Calculated properties

## YbNi2P2 (space group I4/mmm)
r2SCAN results
ε<sub>2</sub>^inter(3 eV): 9.9
ε<sub>2</sub>^inter(5 eV): 7.6

## Zr3Pd12In (space group P4/mmm)
r2SCAN results
ε<sub>2</sub>^inter(3 eV): 16
ε<sub>2</sub>^inter(5 eV): 8.2

## Ir<sub>2</sub>V<sub>2</sub>La (space group No. 139)
r2SCAN results
ε<sub>2</sub>^inter(0.5 eV): 61
ε<sub>2</sub>^inter(0.75 eV): 44
ε<sub>2</sub>^inter(1 eV): 30
ε<sub>2</sub>^inter(1.25 eV): 27
ε<sub>2</sub>^inter(1.5 eV): 25
ε<sub>2</sub>^inter(2 eV): 24

## GaPd<sub>2</sub>CaGe (space group No. 129)
r2SCAN results
ε<sub>2</sub>^inter(0.5 eV): 88
ε<sub>2</sub>^inter(0.75 eV): 45
ε<sub>2</sub>^inter(1 eV): 25
ε<sub>2</sub>^inter(1.25 eV): 19
ε<sub>2</sub>^inter(1.5 eV): 18
ε<sub>2</sub>^inter(2 eV): 8.6

## AlInZn<sub>2</sub>Zr<sub>2</sub> (space group No. 187)
r2SCAN results
ε<sub>2</sub>^inter(0.5 eV): 56
ε<sub>2</sub>^inter(0.75 eV): 32
ε<sub>2</sub>^inter(1 eV): 27
ε<sub>2</sub>^inter(1.25 eV): 24
ε<sub>2</sub>^inter(1.5 eV): 21
ε<sub>2</sub>^inter(2 eV): 18

## V6Ga2Al (space group P-1)
r2SCAN results
ε<sub>2</sub>^inter(3 eV): 22
ε<sub>2</sub>^inter(5 eV): 8.7

## NbHf<sub>4</sub>N<sub>5</sub> (space group No. 87)
r2SCAN results
ε<sub>2</sub>^inter(3 eV): 2.8
ε<sub>2</sub>^inter(5 eV): 3.0

## Al<sub>4</sub>InPd<sub>3</sub>La<sub>2</sub> (space group No. 115)
r2SCAN results
ε<sub>2</sub>^inter(3 eV): 7.4
ε<sub>2</sub>^inter(5 eV): 8.1

## Zn<sub>8</sub>CuRh<sub>2</sub> (space group No. 71)
r2SCAN results
ε<sub>2</sub>^inter(0.5 eV): 103
ε<sub>2</sub>^inter(0.75 eV): 74
ε<sub>2</sub>^inter(1 eV): 42
ε<sub>2</sub>^inter(1.25 eV): 32
ε<sub>2</sub>^inter(1.5 eV): 23
ε<sub>2</sub>^inter(2 eV): 14

## Ga<sub>3</sub>Ru<sub>3</sub>Sc<sub>2</sub> (space group No. 47)
r2SCAN results
ε<sub>2</sub>^inter(0.5 eV): 87
ε<sub>2</sub>^inter(0.75 eV): 51
ε<sub>2</sub>^inter(1 eV): 31
ε<sub>2</sub>^inter(1.25 eV): 26
ε<sub>2</sub>^inter(1.5 eV): 22
ε<sub>2</sub>^inter(2 eV): 21

## ordered Hf<sub>0.75</sub>Zr<sub>0.25</sub>Pd<sub>3</sub> (space group No. 123)
r2SCAN results
ε<sub>2</sub>^inter(0.5 eV): 1.9
ε<sub>2</sub>^inter(0.75 eV): 2.4
ε<sub>2</sub>^inter(1 eV): 8.6
ε<sub>2</sub>^inter(1.25 eV): 13
ε<sub>2</sub>^inter(1.5 eV): 16
ε<sub>2</sub>^inter(2 eV): 31

## RuMoB (space group No. 62)
r2SCAN results
ε<sub>2</sub>^inter(3 eV): 31
ε<sub>2</sub>^inter(5 eV): 12